Task: estimate the r2SCAN+rVV10, with independent particles result for the iridium gallium boride Ir6Ga2B in I4/m.
Answer: extinction coefficient κ of the film at a wavelength of 193 nm 2.04, Re(ñ) of the film at 193 nm 1.85 and film thickness required to reach an optical density of 3 at 193 nm 52 nm